Compound & Symmetry & Method & Lowest optical phonon at the zone centre (negative if imaginary) [cm⁻¹] \\
\hline
Nb-Ta-Mo compound Nb$_{3}$Ta$_{4}$Mo & P4/mmm & PET-OMat-S (machine-learned potential) & 33.75 \\